Simulation summary

Sc<sub>5</sub>In [Cm, #8] by r2SCAN -> Sc 3d partial density of states at the Fermi level per eV per Sc atom 0.73, In 5s partial density of states at the Fermi level per eV per In atom 0.018, In 5p partial density of states at the Fermi level per eV per In atom 0.27
Al<sub>5</sub>PtNi<sub>2</sub> [I4/mmm, #139], in the Fe<sub>5</sub>PtNi<sub>2</sub> lattice by r2SCAN -> average DOS within approximately ±0.2 eV of the Fermi level 0.174 states/eV per atom
Ba<sub>5</sub>Sn<sub>2</sub>Bi [I4/mcm, #140] by r2SCAN -> number of electrons per f.u. not assigned to any atom 0.21
Mg5PdIn2Ga2 [P4/mbm] by r2SCAN -> worst-axis ρ<sub>0λ</sub> 20.4 ×10⁻¹⁶ Ω m²
Ba<sub>3</sub>NbAs<sub>3</sub>O [Pnma, #62] by r2SCAN+rVV10 and r2SCAN -> Fröhlich α (holes) 2.01, hole polaron binding energy 43 meV
Y<sub>2</sub>GaP<sub>3</sub> [Imm2, #44] by r2SCAN+rVV10 -> energy above the convex hull of competing phases 57 meV/atom, atomisation energy per atom 5.10 eV/atom, DOS(E<sub>F</sub>) 0.09 per eV per atom
LaHoPdTe3 [P21/m] by r2SCAN+rVV10 -> E<sub>f</sub> -1.51 eV/atom
ScRh<sub>4</sub>Ge<sub>6</sub> [I-42m, #121] by r2SCAN -> electric field gradient V<sub>zz</sub> at Sc 4.25 ×10²¹ V/m², scandium electric field gradient (EFG) asymmetry parameter 0.00, absolute value of eQV_zz/h at the scandium nucleus 22.6 MHz, highest ν<sub>NQR</sub>(Sc) 4.84 MHz, electric field gradient V<sub>zz</sub> at Rh -4.10 ×10²¹ V/m², rhodium electric field gradient (EFG) asymmetry parameter 0.63